Calculations on Zn$_{2}$AuInSn$_{2}$Te$_{8}$ [P$\bar{4}$] with r²SCAN+rVV10 yield a cell volume V of 459.1 Å³ and a number of formula units Z of 1. With DFT-PBE, we obtain for trigonal Al2GaInN4 [P3m1, No. 156] a cell volume V of 97.58 Å³ and a number of formula units Z of 1. Calculations on Sr$_{3}$LaBi$_{2}$ [Immm] with DFT-PBEsol yield a cell volume V of 440.1 Å³ and a number of formula units Z of 2. With SCAN, we obtain for TaWN$_{2}$ [P$\bar{6}$m2] a cell volume V (Z = 1) of 41.57 Å³. Calculations on La3Si4 [Immm] with DFT-PBEsol yield a cell volume V of 323.5 Å³ and a number of atoms in the cell of 14. With DFT-r2SCAN, we obtain for V$_{3}$Sb$_{2}$S$_{6}$ [P6$_{3}$/mcm] a cell volume V of 444.6 Å³ and a number of atoms in the cell of 22. With DFT-r2SCAN, we obtain for ScCoNi$_{2}$Be$_{2}$ [Cmmm] a cell volume V of 137.5 Å³ and a number of formula units Z of 2. Calculations on AlBNAs [R3m] with DFT-r2SCAN yield a cell volume V (hexagonal axes) of 310.1 Å³, a number of atoms in the cell of 24 and a volume per atom of 12.92 Å³. With SCAN, we obtain for Zn$_{2}$AgAl [F$\bar{4}$3m] a cell volume V of 242.3 Å³ and a number of formula units Z of 4. Calculations on TiIrGa2 [Cmcm] with DFT-r2SCAN yield a cell volume V (16 atoms) of 249.0 Å³. Calculations on Ti$_{4}$NiPd [P4/mmm] with PET-OMat-S (machine-learned potential) yield a cell volume V (6 atoms) of 92.48 Å³. Calculations on Ag2HgGeTe2S2 [C2] with DFT-r2SCAN yield a cell volume V of 433.8 Å³ and a number of atoms in the cell of 16. With PET-OMATPES (a learned potential that was trained on r²SCAN), at its own relaxed structure and not DFT's, we obtain for Lu5Ge3 [P63/mcm] a cell volume V of 363.7 Å³, a number of atoms in the cell of 16 and a volume per atom of 22.73 Å³. Calculations on C$_{16}$H$_{16}$O$_{14}$U [P$\bar{1}$] with r²SCAN+rVV10 yield a cell volume V of 435.7 Å³, a number of atoms in the cell of 47 and a volume per atom of 9.270 Å³. With MACE-MPA-0 (machine-learned potential), we obtain for NaNbO$_{3}$ [Amm2] a cell volume V of 131.4 Å³ and a number of atoms in the cell of 10. With MACE-MPA-0 (machine-learned potential), we obtain for NaLaSn$_{2}$O$_{6}$ [P4/mmm] a cell volume V of 135.9 Å³, a number of atoms in the cell of 10 and a volume per atom of 13.59 Å³. With PET-OMAD-S (machine-learned potential), we obtain for MoAlSi [Fdd2] a cell volume V (Z = 8) of 336.4 Å³. With SevenNet-0 (machine-learned potential), we obtain for Pb2GeSi7 [R3m] (remark: doubtful: it relaxed to a cell whose proportions differ from the given one's by over 8%) a cell volume V (hexagonal axes) of 736.7 Å³, a number of formula units Z of 3 and a volume per atom of 24.56 Å³. With r²SCAN0, we obtain for Sr$_{16}$SnSi$_{7}$O$_{32}$ [P1] a cell volume V of 791.3 Å³ and a number of formula units Z of 1. With DFT-PBEsol, we obtain for NaS [Cmce] a cell volume V (16 atoms) of 349.9 Å³. With DFT-r2SCAN, we obtain for Ca$_{5}$N$_{6}$ [C2/m] a cell volume V (22 atoms) of 326.9 Å³. Calculations on Au$_{4}$In$_{7}$Sn [P$\bar{4}$3m] with MS-PBEl yield a cell volume V (Z = 1) of 283.0 Å³ and a volume per atom of 23.58 Å³. Calculations on Pb$_{2}$GeSn [P$\bar{6}$m2] with DFT-PBEsol yield a cell volume V of 264.8 Å³ and a number of formula units Z of 2. With DFT-PBEsol, we obtain for Li$_{4}$UO$_{5}$ [I4/m] a cell volume V of 197.0 Å³, a number of atoms in the cell of 20 and a volume per atom of 9.850 Å³.